monoclinic Cd2MgTe3 (space group Cc, No. 9) by DFT-HSE06 → theoretical minimum direct band gap 2.08 eV
trigonal BiMg2CaP (space group P3m1, No. 156) by DFT-HSE06 → theoretical minimum direct band gap 1.25 eV, theoretical electronic band gap E_g with SOC included 0.60 eV, theoretical direct gap E_g,dir with spin-orbit coupling included 0.67 eV
monoclinic iron(II) thiocyanate (space group C2/m, No. 12) by DFT-HSE06 → theoretical minimum direct band gap 2.97 eV
CdSbP (space group P4122) by DFT-HSE06 → theoretical minimum direct band gap 0.78 eV
tetragonal InZn2AgSe4 (space group I-42m, No. 121) by DFT-HSE06 → theoretical minimum direct band gap 1.49 eV
orthorhombic RhAsTe (space group Pca2_1, No. 29) by DFT-r2SCAN → theoretical minimum direct band gap 1.08 eV, theoretical electronic band gap E_g with SOC included 0.57 eV
monoclinic Pu2NaK3O6 (space group C2/c, No. 15) by r²SCAN+U → theoretical minimum direct band gap 1.56 eV, theoretical electronic band gap E_g with SOC included 1.38 eV
rhombohedral silver triflate (space group R-3, No. 148) by DFT-HSE06 → theoretical minimum direct band gap 5.45 eV, theoretical electronic band gap E_g with SOC included 4.70 eV
orthorhombic OsY3O7 (space group Cmcm, No. 63) by DFT-HSE06 → theoretical minimum direct band gap 2.43 eV
elpasolite CeLiCs2Br6 by DFT-HSE06 → theoretical minimum direct band gap 4.80 eV
orthorhombic Si4Se3S (space group Pmn2_1, No. 31) by DFT-HSE06 → theoretical minimum direct band gap 0.61 eV, theoretical electronic band gap E_g with SOC included 0.56 eV, crystal density 3.81 g/cm³, signed distance to the hull of all other phases (positive above) 567 meV per atom
triclinic AlCsAs2S5 (space group P1, No. 1) by DFT-HSE06 → theoretical minimum direct band gap 3.22 eV, theoretical electronic band gap E_g with SOC included 2.81 eV